Calculated properties

compound, symmetry, case, theory, displacement d_max of the most displaced host atom [angstrom]
Pb4AsI5, "P-1, no. 2", "neutral interstitial arsenic (As_i), cell size N_atoms = 30", r2SCAN meta-GGA, 1.111
Au3Ag, Cmmm, "neutral Ag interstitial, 32-atom cell", r2SCAN meta-GGA, 0.619